[PET-OMat-S (machine-learned potential)] AgCl (P42/mnm): cell volume (8 atoms) = 231.9 Å³
[rVV10] Se₆TaTiZr (P3m1): cell volume (Z = 1) = 213.3 Å³, volume per atom = 23.70 Å³
[PBEsol] NiW₂ (Fm3̄m): cell volume = 186.4 Å³, number of atoms in the cell = 12
[r²SCAN] Zn4BeO5 (Cc): cell volume (40 atoms) = 424.0 Å³, volume per atom = 10.60 Å³
[r²SCAN] O₃Pu₂ (P3̄m1): cell volume (Z = 1) = 73.29 Å³, volume per atom = 14.66 Å³
[r²SCAN+D3(BJ)-ATM] CsMgH2F (P4/mmm): cell volume = 74.62 Å³, number of formula units Z = 1
[TM] BaSrAuBi (F-43m): cell volume = 526.5 Å³, number of atoms in the cell = 16, volume per atom = 32.90 Å³
[r²SCAN] LuSe₄Ta (P2/c): cell volume = 294.4 Å³, number of atoms in the cell = 12
[PBE] AgCuGeSe₃ (Cm): cell volume = 293.0 Å³, number of formula units Z = 2
[PBE] AlScSi (P6̄m2): cell volume (Z = 1) = 53.65 Å³
[PET-OMat-S+D3(BJ) (machine-learned potential)] BiSb₃Se₄Te₂ (Pm): cell volume = 286.9 Å³, number of formula units Z = 1
[r²SCAN+rVV10] Br₆Li₂Re (P3̄1m) (remark: not the ground state): cell volume (9 atoms) = 230.5 Å³, volume per atom = 25.61 Å³